Calculated properties

AgZn6Ga2 in Immm by r²SCAN -> states at the Fermi level per eV per atom of its element (Ag 4d) 0.037, states at the Fermi level per eV per atom of its element (Zn 3d) 0.007, states at the Fermi level per eV per atom of its element (Ga 4s) 0.044, states at the Fermi level per eV per atom of its element (Ga 4p) 0.40
B1 SrS by PBEsol -> bulk modulus 53 GPa [measured: bulk modulus 58 GPa]
SbS2 in C2/m by r2SCAN+rVV10 shifted to the HSE06 gap -> refractive index at long wavelengths 3.43, electronic permittivity 11.7, refractive index at 589 nm 3.98, birefringence at long wavelengths 0.581, birefringence at 589 nm 0.897, onset of direct absorption at 1 per μm 1.40 eV
KSbO3 in R-3, Mössbauer signal from 121Sb nuclei by r²SCAN -> isomer shift against InSb (Sb) 7.73 mm/s, quadrupole coupling (Sb) -0.91 mm/s, field gradient Vzz (Sb) 2.07 ×10²¹ V/m², field gradient's asymmetry (Sb) 0.00